DFT results

1. Mg2InSbO6 [R3]: the RPA on formation and cohesion (on r2SCAN's orbitals) atomisation energy per atom within the random phase approximation (RPA) 4.56 eV/atom
2. orthorhombic YFe6Ga6 [Immm]: the RPA on formation and cohesion (on r2SCAN's orbitals) atomisation energy per atom within the random phase approximation (RPA) 3.87 eV/atom, random-phase-approximation (RPA) formation energy -0.341 eV/atom